First-principles data

[PBE] SnHfO4 (space group P-4m2): volume of the unit cell (6 atoms) = 70.21 Å³, volume per atom = 11.70 Å³
[LAK] Ge: volume of the unit cell (8 atoms) = 194.3 Å³, volume per atom = 24.29 Å³
[PBEsol] Sr4As2O (space group I4/mmm): cell volume (14 atoms) = 376.0 Å³
[HSE06] InCs2H5 (space group P4/mmm): unit cell volume (Z = 1) = 178.1 Å³, volume per atom = 22.26 Å³
[r2SCAN] cubic CaRbF3: conventional cell volume (Z = 1) = 88.68 Å³
[HSE06] Cu4RbP3 (space group R-3m): conventional cell volume (hexagonal axes) = 437.1 Å³, number of atoms in the cell = 24
[r2SCAN+rVV10] Rb5AuH4 (space group C2/m): unit cell volume (20 atoms) = 586.0 Å³
[PBEsol] LaPtAuGa2 (space group P4/nmm): unit cell volume (Z = 2) = 197.4 Å³
[r2SCAN] Ga5Co6Ge (space group Cmmm): unit cell volume (Z = 2) = 280.6 Å³
[PW91] MoCo2Al (space group P4/mmm): cell volume V = 50.42 Å³, number of atoms in the cell = 4, volume per atom = 12.60 Å³
[MACE-MPA-0 (machine-learned potential)] Be2Cd2ZnHgS6 (space group Cm): volume of the conventional unit cell = 508.5 Å³, number of atoms in the cell = 24
[PET-OMat-S (machine-learned potential)] BaTaInSi2 (space group Cmmm): volume of the unit cell (Z = 4) = 470.9 Å³, volume per atom = 23.55 Å³